Simulation summary

Within PBEsol, neutral carbon at an interstitial site (Cᵢ) in tetragonal intermetallic Co₂Pt in I4/mmm (27-atom cell, Pt-rich) is found to have a formation energy of 0.73 eV. Within rVV10, neutral antisite arsenic on the bismuth sublattice (As_{Bi}) in orthorhombic SrBiAs (strontium bismuth arsenide) in Cmcm (30-atom cell, from the pure elements) (remark: doubtful: it includes the strain energy of another functional's geometry) is found to have a formation energy of -0.16 eV. A neutral Ti vacancy in a sheet of TiSnS3Se (36-atom cell, from the pure elements) was studied in PBEsol, where its formation energy equals 4.57 eV. Neutral antisite cobalt on the aluminum sublattice (Co_{Al}) in cubic intermetallic FeCoNiAl in F4̄3m (32-atom cell, from the pure elements) was studied in rMS-RPBEl (remark: doubtful: it includes the strain energy of another functional's geometry), where its formation energy equals 1.49 eV. A neutral missing hafnium atom (v_{Hf}) in trigonal ordered Hf₀.₅Zr₁.₅N in P3̄m1 (36-atom cell, from the pure elements) was studied in r2SCAN+SOC (remark: doubtful: it includes the strain energy of another functional's geometry), where its formation energy equals 3.69 eV. Within PBEsol, a neutral Ag vacancy in La2AgSi in P21/m (32-atom cell, from the pure elements) is found to have a formation energy of 0.94 eV. Within r2SCAN+SOC, neutral antisite sulfur on the selenium sublattice (S_{Se}) in monoclinic SnPtS₃Se in C2/m (48-atom cell, from the pure elements) (remark: doubtful: it includes the strain energy of another functional's geometry) is found to have a formation energy of -0.04 eV. Within r2SCAN, a neutral O vacancy in PdIrTeO6 in P-31c (O-rich) is found to have a formation energy of 2.59 eV. Within r2SCAN+rVV10, a neutral O vacancy in Bi2TiO5 in Cmc21 (O-rich) is found to have a formation energy of 3.86 eV. Within optB88-vdW, a neutral missing tungsten atom (v_{W}) (next to 2 Ti and 6 W) in cubic intermetallic TiW₇ in Im3̄m (32-atom cell, W-rich) (remark: doubtful: it includes the strain energy of another functional's geometry) is found to have a formation energy of 3.58 eV. Within LAK, neutral antisite nitrogen on the phosphorus sublattice (N_{P}) in tetragonal Al₅NP₄ in I4̄ (30-atom cell, from the pure elements) (remark: doubtful: it includes the strain energy of another functional's geometry) is found to have a formation energy of -0.23 eV. Within r2SCAN, a neutral missing fluorine atom (v_{F}) in cubic Mg₃NF₃ in Pm3̄m (F-rich) is found to have a formation energy of 6.93 eV.